First-principles data

Fe3Si4O12 (space group P-1) / r2SCAN+U / volume of the unit cell (19 atoms): 231.6 Å³
LaNiP (space group P6_3/mmc) / r²SCAN / volume of the unit cell (12 atoms): 230.2 Å³ / volume per atom: 19.18 Å³
YSb3Te6 (space group P21/m) / r²SCAN / unit cell volume: 692.4 Å³ / number of formula units Z: 2 / volume per atom: 34.62 Å³
CoPdF6 (space group R-3) / r²SCAN / conventional cell volume (hexagonal axes): 289.0 Å³ / number of atoms in the cell: 24
AlNbO4 (space group F-43m) / GGA-PBEsol / unit cell volume: 568.8 Å³ / number of formula units Z: 4
CsAuBr6 (space group R-3) / PET-MAD-S 1.6 (machine-learned potential) / unit cell volume (hexagonal axes): 803.7 Å³ / number of atoms in the cell: 24
Ca3NF3 (space group Pm-3m) / LDA / volume of the conventional unit cell (Z = 1): 102.8 Å³
DyNi4B4 (space group P42/n) / GGA-PBE / unit cell volume: 190.1 Å³ / number of formula units Z: 2
AlPS4 (space group I222) / r2SCAN+D3(BJ) / unit cell volume (Z = 2): 290.3 Å³ / volume per atom: 24.19 Å³
CoIn2O4 (space group Fd-3m) / r2SCAN+U / unit cell volume (Z = 8): 716.8 Å³ / volume per atom: 12.80 Å³
ZrSiO4 (space group I-4m2) / RPBE / volume of the unit cell: 142.2 Å³ / number of formula units Z: 2 / volume per atom: 11.85 Å³
Cd(OH)Cl (space group P-3m1) / r2SCAN+D4 / cell volume (Z = 2): 122.3 Å³